First-principles data

At the MACE-MPA-0 (machine-learned potential) level, LuYAl2O6 [P4/mmm] shows a unit cell volume of 100.0 Å³ and a number of formula units Z of 1.

At the GGA-PBEsol level, L12 AuCu3 shows a unit cell volume of 51.00 Å³, a number of formula units Z of 1 and a volume per atom of 12.75 Å³.

According to GGA-PBEsol, Cd4Mg2SeS5 [P3m1] has a unit cell volume of 294.4 Å³ and a number of atoms in the cell of 12.

According to PET-OMat-S (machine-learned potential), Ba2ScTaO6 [P4/mmm] has a unit cell volume of 144.1 Å³ and a number of atoms in the cell of 10.

At the rVV10 level, FePTe3 [C2/m] shows a unit cell volume of 511.2 Å³ and a number of formula units Z of 4.

At the r²SCAN level, YIn2N3 [Pnma] shows a unit cell volume (24 atoms) of 386.4 Å³.

At the PET-MAD-S 1.6 (machine-learned potential) level, BaSrTe2 [R3m] shows a unit cell volume (hexagonal axes) of 487.5 Å³ and a number of formula units Z of 3.

At the MS0 level, Cs2HfCl2I4 [C2/m] shows a unit cell volume of 758.7 Å³ and a number of atoms in the cell of 18.

At the r2SCAN+rVV10 level, K3Mg2F7 [I4/mmm] shows a unit cell volume of 327.1 Å³ and a number of atoms in the cell of 24.

According to PET-OMat-S (machine-learned potential), Lu5HfN6 [C2/m] has a unit cell volume of 311.9 Å³, a number of atoms in the cell of 24 and a volume per atom of 12.99 Å³.

According to r2SCAN+rVV10, C5H9CuNO5 [P-1] has a unit cell volume (Z = 2) of 381.4 Å³ and a volume per atom of 9.080 Å³.

According to WC, Hf3MoNb2N6 [P-3m1] has a unit cell volume of 131.3 Å³ and a number of atoms in the cell of 12.

At the r2SCAN+rVV10 level, Ge3TeI2Br2 [Cm] shows a unit cell volume (16 atoms) of 498.9 Å³.

According to r²SCAN, BaCuGaP2 [P21/c] has a unit cell volume (60 atoms) of 1226 Å³.

At the HSE level, Cd3BeSeTe3 [Pmm2] shows a unit cell volume (8 atoms) of 241.0 Å³.

At the AM05 level, NaTi2O4 [Fd-3m] shows a unit cell volume (56 atoms) of 644.0 Å³ and a volume per atom of 11.50 Å³.